Computed values

* Lu3Zr (Pm-3m): rev-vdW-DF2 cell volume (4 atoms) 103.9 Å³
* rhombohedral barium oxide (Ba4O3) (R-3m): r2SCAN+rVV10 conventional cell volume (hexagonal axes, Z = 3) 541.0 Å³
* Pt3S2 (R32): r2SCAN-L unit cell volume (hexagonal axes, 15 atoms) 263.1 Å³
* trigonal lithium vanadium fluoride (Li2VF6) (P-3m1): PBE+D3(BJ) unit cell volume (Z = 1) 134.9 Å³
* triclinic Cr4Cu3O24P6 (P-1): r2SCAN+U unit cell volume 396.3 Å³, number of atoms in the cell 37
* monoclinic Hf2Sn intermetallic (C2/m): r²SCAN cell volume V 2111 Å³, number of formula units Z 32
* Hf6BBi2 (P-62m): r²SCAN unit-cell volume 185.0 Å³, number of atoms in the cell 9
* orthorhombic CaEu2In3La3Zn3 (Imm2): PET-OMat-S (machine-learned potential) unit-cell volume 693.7 Å³, number of atoms in the cell 24